Simulation summary

compound & space group & system & theory & remark & result & expt. \\
\hline
Pd₄CuIn & #12 & - & DFT-r2SCAN & - & shear modulus of elasticity 37 GPa; Young's modulus of elasticity 103 GPa & - \\
o-hafnium oxide & #29 & Oᵢ center & PBE0 & the host may rearrange around O_i(+2) & (2+/0) charge transition level above the VBM 1.32 eV & - \\
Bi in place of Ge or Si at the interface of Si0.5Ge0.5 on Si(110) & - & 1.19×10¹⁴ per cm² & DFT-r2SCAN & the alloy is an ordered stand-in & energy change on moving the impurity from bulk silicon to the interface 0.01 eV; segregation energy from bulk Si₀.₅Ge₀.₅ -0.02 eV; impurity energy in bulk Si₀.₅Ge₀.₅ relative to bulk silicon 0.03 eV & - \\
amorphous Al3O3N & - & Au on Al's site, mean over sites & DFT-HSE06 & this method failed its lab check in oxides; a learned potential made the glass; only 1 of 6 sites gave a value & effective correlation energy U_eff at q = 0 1.04 eV & - \\
SrPtGa₃ & #107 & - & DFT-r2SCAN & - & compression modulus 78 GPa & - \\
YScGa₂N₄ & #10 & neutral V_Y center, cell size N_atoms = 32 & DFT-PBEsol & doubtful: the moment doesn't fit the electron count, so bands are partly filled on this k-mesh & total spin moment per cell 2.562 Bohr magnetons; largest local magnetic moment (spin contribution) 0.241 Bohr magnetons & - \\
wurtzite boron phosphide & - & - & DFT-r2SCAN & - & position of the strongest Raman peak 806 cm-1; area % of the strongest Raman peak 53; absolute Raman scattering efficiency of the strongest line 810 ×10⁻⁹ per cm per sr; total Raman efficiency S_tot 1500 ×10⁻⁹ per cm per sr; average electronic dielectric constant 8.68 & BP (zincblende, F-43m): electronic permittivity = 8.6 \\
SrLaKSSe2 & Cmcm & - & DFT-PBEsol & - & wavenumber of the lowest-lying optical phonon at the Brillouin zone centre (negative if imaginary) 33.92 cm-1; average electronic part of the relative permittivity 2.834; directionally averaged long-wavelength refractive index 1.683 & - \\
In₃GaN₃Sb & #156 & - & r²SCAN+rVV10 & - & a-axis lattice constant 3.362 angstrom; c-axis length 15.01 angstrom; D_calc 6.529 g/cm³; average distance from each atom to its closest neighbor 2.162 angstrom; distance from nitrogen to the closest atom in its first coordination shell 1.921 angstrom; distance from nitrogen to the furthest atom in its first coordination sphere 2.211 angstrom & - \\
Sc₆RhPd₅ & #65 & - & DFT-r2SCAN & - & unscreened Drude plasma frequency ħω_p 6.06 eV; lowest bare plasma energy over all polarisations 5.94 eV; lowest plasmon energy ħω_pl 10.89 eV; localized surface plasmon resonance quality factor −ε_1/ε_2 at 633 nm 0.71; fraction of incident sunlight absorbed by an opaque specimen 37 %; luminous transmittance T_lum for a 10 nm thin film 56 % & - \\
Hf₆Zn₅In & #71 & - & DFT-r2SCAN & - & N(E_F) with SOC 0.51 per eV per atom & - \\
Na2CdCl4 & Pbam & - & the RPA on the volume (on PBEsol's orbitals) & - & volume in the random-phase approximation 23.15 Å3/atom & - \\
Na₂CaO₂ & #164 & - & DFT-r2SCAN & - & shear modulus of elasticity 45 GPa; Young's modulus of elasticity 111 GPa & - \\
SrBi₂HfO₆ & #146 & - & DFT-r2SCAN & - & spontaneous polarisation 106 μC/cm²; upper bound on the polarization switching barrier 179 meV/atom; potential-well depth of the polar phase (upper limit) 12.0 meV/atom; upper limit of the intrinsic coercive field 65.5 MV/cm; excess energy of the non-polar reference phase over the polar crystal 12.0 meV/atom & - \\
CeNBr & #129 & - & r²SCAN+rVV10 & - & Ce 5d PDOS per atom integrated over occupied states 1.8; occupied Ce 5d band center relative to the valence band maximum -2.70 eV; Ce 4f PDOS per atom integrated over occupied states 1.0; occupied Ce 4f band center relative to the valence band maximum -0.87 eV; N 2p PDOS per atom integrated over occupied states 3.6; occupied N 2p band center relative to the valence band maximum -1.46 eV & - \\
Mn22SiC6 & Fm-3m & - & DFT-r2SCAN & - & nearest-neighbour bond length d(Mn–C) 2.04 angstrom; Mn–Mn nearest-neighbor distance 2.45 angstrom; nearest-neighbour bond length d(Mn–Si) 2.55 angstrom & - \\
K₂MgSn₂S₆ & #12 & - & r²SCAN+rVV10 & - & u_rms(K) along a at 298 K 0.147 angstrom; root-mean-square displacement of potassium atoms along b at 298 K 0.149 angstrom; K c-axis RMS displacement at 298 K 0.122 angstrom; u_rms(Mg) along a at 298 K 0.100 angstrom; root-mean-square displacement of magnesium atoms along b at 298 K 0.096 angstrom; Mg c-axis RMS displacement at 298 K 0.128 angstrom & - \\
ZnFeP₂O₇ & #2 & - & DFT-HSE06 & - & theoretical VBM–CBM gap 3.91 eV & - \\
BaSrMnS3 & Pnma & - & r²SCAN+rVV10 & - & avg. on-site spring constant k of Ba 78 N/m; avg. on-site spring constant k of Sr 73 N/m; avg. on-site spring constant k of Mn 125 N/m; avg. on-site spring constant k of S 95 N/m & - \\
lanthanum gadolinium oxide & #62 & site: Gd & PBEsol, at the ground state's structure & - & estimated E_C − E_5d(Ce³⁺) 0.63 eV & - \\
Ti₃Se₄(101̄0) on a Si₂N₂O(110) substrate & - & - & r²SCAN+rVV10 & - & shortest distance across the interface 1.93 angstrom; interface dipole -1.34 eV & - \\
elpasolite Cs2KScCl6 & Fm-3m & electrons & r²SCAN + spin-orbit coupling & - & maximum power factor divided by relaxation time at room temperature 17 ×10¹⁰ W/(m K² s); maximum power factor divided by relaxation time at 600 K 17 ×10¹⁰ W/(m K² s); maximum power factor divided by relaxation time at 900 K 14 ×10¹⁰ W/(m K² s) & - \\
SrZnCr(PO₄)₂ & #2 & - & r²SCAN+U & - & cell volume per atom 11.9 Å3/atom & - \\
magnesium tin nitride & #33 & - & DFT-r2SCAN & - & u_rms(Mg) along a at 298 K 0.073 angstrom; root-mean-square displacement of magnesium atoms along b at 298 K 0.072 angstrom; Mg c-axis RMS displacement at 298 K 0.077 angstrom; u_rms(Sn) along a at 298 K 0.061 angstrom; root-mean-square displacement of tin atoms along b at 298 K 0.063 angstrom; Sn c-axis RMS displacement at 298 K 0.065 angstrom & - \\